Calculated properties

At the r2SCAN meta-GGA level, ZrRhSb [F-43m] shows a C_V at 50 K of 18.3 J/(mol K), a C_V at 100 K of 47.7 J/(mol K), a C_V at 200 K of 66.3 J/(mol K), a C_V at 298 K of 70.8 J/(mol K), a C_V at 600 K of 73.8 J/(mol K) and a C_V at 1000 K of 74.4 J/(mol K).
According to r²SCAN+rVV10, Tl2CaO2 (thallium calcium oxide) [R-3m, no. 166] has a C_V at 50 K of 41.5 J/(mol K), a C_V at 100 K of 70.5 J/(mol K), a C_V at 200 K of 102.0 J/(mol K), a C_V at 298 K of 113.5 J/(mol K), a C_V at 600 K of 121.5 J/(mol K) and a C_V at 1000 K of 123.5 J/(mol K).
According to r²SCAN+rVV10, CuC6O4N8H4 [P-1, no. 2] has a C_V at 50 K of 64 J/(mol K), a C_V at 100 K of 136 J/(mol K), a C_V at 200 K of 216 J/(mol K), a C_V at 298 K of 278 J/(mol K), a C_V at 600 K of 409 J/(mol K) and a C_V at 1000 K of 485 J/(mol K).
At the r2SCAN meta-GGA level, Ca2PtAlO6 (calcium platinum aluminum oxide) [P21/c, no. 14] shows a C_V at 50 K of 18 J/(mol K), a C_V at 100 K of 68 J/(mol K), a C_V at 200 K of 149 J/(mol K), a C_V at 298 K of 191 J/(mol K), a C_V at 600 K of 232 J/(mol K) and a C_V at 1000 K of 243 J/(mol K).
According to r2SCAN meta-GGA, ordered Sc0.5Al0.5N [Pmc21, no. 26] has a C_V at 50 K of 2.2 J/(mol K), a C_V at 100 K of 9.2 J/(mol K), a C_V at 200 K of 24.0 J/(mol K), a C_V at 298 K of 33.8 J/(mol K), a C_V at 600 K of 44.8 J/(mol K) and a C_V at 1000 K of 48.0 J/(mol K).
At the r²SCAN+rVV10 level, Ge2SbS3 [P21/m, no. 11] shows a C_V at 50 K of 48.6 J/(mol K), a C_V at 100 K of 91.8 J/(mol K), a C_V at 200 K of 127.8 J/(mol K), a C_V at 298 K of 138.6 J/(mol K), a C_V at 600 K of 147.0 J/(mol K) and a C_V at 1000 K of 148.8 J/(mol K).
According to r²SCAN+U, CrSbO4 [Cmmm, no. 65] has a C_V at 50 K of 7.8 J/(mol K), a C_V at 100 K of 32.4 J/(mol K), a C_V at 200 K of 78.0 J/(mol K), a C_V at 298 K of 105.6 J/(mol K), a C_V at 600 K of 135.6 J/(mol K) and a C_V at 1000 K of 144.0 J/(mol K).
According to r²SCAN+U, LiLa4CoO8 (lithium lanthanum cobalt oxide) [Cmmm, no. 65] has a C_V at 50 K of 59 J/(mol K), a C_V at 100 K of 143 J/(mol K), a C_V at 200 K of 242 J/(mol K), a C_V at 298 K of 288 J/(mol K), a C_V at 600 K of 330 J/(mol K) and a C_V at 1000 K of 342 J/(mol K).
At the r2SCAN meta-GGA level, HfZr2Pd4Sb4 (hafnium zirconium palladium antimonide) [I-42m, no. 121] shows a C_V at 50 K of 90 J/(mol K), a C_V at 100 K of 191 J/(mol K), a C_V at 200 K of 249 J/(mol K), a C_V at 298 K of 263 J/(mol K), a C_V at 600 K of 272 J/(mol K) and a C_V at 1000 K of 273 J/(mol K).
At the r2SCAN meta-GGA level, Zn3WN4 [I-42m] shows a C_V at 50 K of 28.8 J/(mol K), a C_V at 100 K of 70.4 J/(mol K), a C_V at 200 K of 120.8 J/(mol K), a C_V at 298 K of 149.6 J/(mol K), a C_V at 600 K of 183.2 J/(mol K) and a C_V at 1000 K of 192.8 J/(mol K).
At the r2SCAN meta-GGA level, NaBa3SbO6 [R-3c] shows a C_V at 50 K of 55 J/(mol K), a C_V at 100 K of 122 J/(mol K), a C_V at 200 K of 199 J/(mol K), a C_V at 298 K of 232 J/(mol K), a C_V at 600 K of 262 J/(mol K) and a C_V at 1000 K of 270 J/(mol K).
According to r2SCAN meta-GGA, Sr2YSbO6 [P21/c, no. 14] has a C_V at 50 K of 38 J/(mol K), a C_V at 100 K of 96 J/(mol K), a C_V at 200 K of 167 J/(mol K), a C_V at 298 K of 201 J/(mol K), a C_V at 600 K of 235 J/(mol K) and a C_V at 1000 K of 244 J/(mol K).
At the r2SCAN meta-GGA level, IrP2O7 [P-1] shows a C_V at 50 K of 21 J/(mol K), a C_V at 100 K of 57 J/(mol K), a C_V at 200 K of 116 J/(mol K), a C_V at 298 K of 155 J/(mol K), a C_V at 600 K of 212 J/(mol K) and a C_V at 1000 K of 234 J/(mol K).
According to r2SCAN meta-GGA, Ba3MgSi2 [Ibam] has a C_V at 50 K of 65.4 J/(mol K), a C_V at 100 K of 109.8 J/(mol K), a C_V at 200 K of 136.8 J/(mol K), a C_V at 298 K of 143.4 J/(mol K), a C_V at 600 K of 148.2 J/(mol K) and a C_V at 1000 K of 149.4 J/(mol K).
At the r2SCAN meta-GGA level, wurtzite-stannite Ag2ZnGeS4 shows a C_V at 50 K of 65.6 J/(mol K), a C_V at 100 K of 115.2 J/(mol K), a C_V at 200 K of 165.6 J/(mol K), a C_V at 298 K of 182.4 J/(mol K), a C_V at 600 K of 195.2 J/(mol K) and a C_V at 1000 K of 197.6 J/(mol K).
According to r2SCAN meta-GGA, Ag6MnGeS8 [F-43m] has a C_V at 50 K of 149 J/(mol K), a C_V at 100 K of 250 J/(mol K), a C_V at 200 K of 341 J/(mol K), a C_V at 298 K of 370 J/(mol K), a C_V at 600 K of 392 J/(mol K) and a C_V at 1000 K of 397 J/(mol K).
As measured, Eu2O3 (Ia-3) has a heat capacity of 122.2 J/(mol K) (298 K). According to r2SCAN meta-GGA, hexagonal Eu2O3 has a C_V at 50 K of 22.5 J/(mol K), a C_V at 100 K of 53.0 J/(mol K), a C_V at 200 K of 90.5 J/(mol K), a C_V at 298 K of 106.5 J/(mol K), a C_V at 600 K of 119.5 J/(mol K) and a C_V at 1000 K of 123.0 J/(mol K).
At the r²SCAN+rVV10 level, SnGeS3 [P21/c, no. 14] shows a C_V at 50 K of 38.5 J/(mol K), a C_V at 100 K of 71.0 J/(mol K), a C_V at 200 K of 102.0 J/(mol K), a C_V at 298 K of 113.0 J/(mol K), a C_V at 600 K of 121.5 J/(mol K) and a C_V at 1000 K of 123.5 J/(mol K).
According to r2SCAN meta-GGA, antiperovskite Mg3SbN has a C_V at 50 K of 19.5 J/(mol K), a C_V at 100 K of 54.5 J/(mol K), a C_V at 200 K of 93.0 J/(mol K), a C_V at 298 K of 108.0 J/(mol K), a C_V at 600 K of 120.0 J/(mol K) and a C_V at 1000 K of 123.0 J/(mol K).
At the r2SCAN meta-GGA level, ordered K0.5Li0.5NH2SO3 [P21, no. 4] shows a C_V at 50 K of 28.8 J/(mol K), a C_V at 100 K of 52.8 J/(mol K), a C_V at 200 K of 84.8 J/(mol K), a C_V at 298 K of 108.8 J/(mol K), a C_V at 600 K of 150.4 J/(mol K) and a C_V at 1000 K of 171.2 J/(mol K).
According to r2SCAN meta-GGA, Ca2TaN3 (calcium tantalum nitride) [Cmc21, no. 36] has a C_V at 50 K of 17.4 J/(mol K), a C_V at 100 K of 48.6 J/(mol K), a C_V at 200 K of 92.4 J/(mol K), a C_V at 298 K of 114.6 J/(mol K), a C_V at 600 K of 138.6 J/(mol K) and a C_V at 1000 K of 145.2 J/(mol K).
At the r2SCAN meta-GGA level, intermetallic Fe5Ni2 [I4/mmm, no. 139] shows a C_V at 50 K of 27.3 J/(mol K), a C_V at 100 K of 87.5 J/(mol K), a C_V at 200 K of 142.8 J/(mol K), a C_V at 298 K of 158.9 J/(mol K), a C_V at 600 K of 170.8 J/(mol K) and a C_V at 1000 K of 172.9 J/(mol K).
At the r2SCAN meta-GGA level, double perovskite Sr2InOsO6 shows a C_V at 50 K of 40 J/(mol K), a C_V at 100 K of 100 J/(mol K), a C_V at 200 K of 170 J/(mol K), a C_V at 298 K of 203 J/(mol K), a C_V at 600 K of 235 J/(mol K) and a C_V at 1000 K of 244 J/(mol K).
According to r2SCAN meta-GGA, Cu2IrO5 (copper iridium oxide) [C2/c, no. 15] has a C_V at 50 K of 20.0 J/(mol K), a C_V at 100 K of 60.0 J/(mol K), a C_V at 200 K of 120.8 J/(mol K), a C_V at 298 K of 153.6 J/(mol K), a C_V at 600 K of 185.6 J/(mol K) and a C_V at 1000 K of 194.4 J/(mol K).